First-principles data

Formula, Symmetry, Theory, Result
CrPd2Ag, P4/mmm, r2SCAN, second-order elastic constant C12 97.78 GPa; second-order elastic constant C13 125.7 GPa; second-order elastic constant C33 180.8 GPa; second-order elastic constant C44 84.96 GPa; maximum site-projected spin moment 3.691 μ_B; M_orb for the most magnetic atomic species 0.013 μ_B
MnCoNiMg, F-43m, PBEsol, second-order elastic constant C12 120.1 GPa; second-order elastic constant C44 108.5 GPa; maximum site-projected spin moment 2.864 μ_B; isotropic Poisson ratio (VRH) 0.283; longitudinal acoustic velocity (polycrystalline average) 6.083 km/s; transverse elastic wave velocity in the polycrystal 3.347 km/s